DFT results

| compound | symmetry | system | theory | remark | result |
|---|---|---|---|---|---|
| ScTi2Pt2In3 | Amm2 | - | r²SCAN | - | second-order elastic constant C11 156 GPa; second-order elastic constant C12 85.1 GPa; second-order elastic constant C13 89.4 GPa; second-order elastic constant C22 207 GPa; second-order elastic constant C23 100 GPa; second-order elastic constant C33 204 GPa |
| C-type yttrium(III) oxide | - | H–vacancy defect pair (H_i–V_O) | r²SCAN | the atom fills the vacancy | pair binding energy ((V_O-H_i)^{+1} from V_O^{+2} + H_i^{-1}, isolated defects minus complex) 2.61 eV |
| BaPuCl6 | R-3 | - | r2SCAN+U | - | minimum Pu–Cl interatomic distance 2.61 angstrom; minimum Ba–Cl interatomic distance 3.10 angstrom |
| ordered AlP0.75As0.25 | No. 115 | - | rSCAN | - | formation energy -0.74 eV per atom |
| lanthanum(III) selenite | No. 62 | F dopant on an O site (FO), 4c position, (x, y, z) = (0.16, 0.25, 0.07), growth chemical potentials minimizing the defect's E_form | r2SCAN with HSE06 band edges | - | defect formation energy ΔHD,q (q = +1, EF = EV) -0.93 eV; defect formation energy ΔHD,q (q = 0, EF = EV) 1.11 eV; defect formation energy ΔHD,q (q = -1, EF = EV) 3.62 eV |
| C24H20Mn3N10O10 | No. 2 | - | r2SCAN+rVV10 | - | effective DOS Nv (T = 300 K) 6.9e+20 cm^-3; valence-band separation Ev1 − Ev2 within the VBM spin channel 0.00 eV; separation of the valence-band edges of the two spin channels 0.12 eV |
| GaAlSTe2 | Cc | - | GGA-PBEsol | - | formation energy -0.49 eV per atom |
| bixbyite scandium(III) oxide | - | vacancy–Zr defect pair (VSc–ZrSc) | HSE | - | pair binding energy ((Zr_Sc-V_Sc)^{-2} from Zr_Sc^{+1} + V_Sc^{-3}, isolated defects minus complex) 0.99 eV |
| Cs2PbS3SeTh | No. 6 | - | SG4 | doubtful | orientationally averaged effective hole mass (harmonic average) 0.541 m₀ |
| Ca2Ir12Si7 | No. 174 | - | r²SCAN | - | ⟨q_Bader⟩(Ca) 1.41 e; ⟨q_Bader⟩(Ir) -1.08 e; ⟨q_Bader⟩(Si) 1.46 e |
| AlO2Ti4Zn | No. 187 | - | r²SCAN | - | real part of the dielectric constant at a wavelength of 633 nm -0.62; imaginary part of the dielectric function at 633 nm 23 |
| CaIn2P2 (10-10) with an InP (110) overlayer | - | - | r2SCAN+rVV10 | - | work per unit area to separate the interface into two free surfaces 0.40 J m-2; closest atomic contact across the interface 2.55 angstrom; interface dipole (ID) 0.66 eV |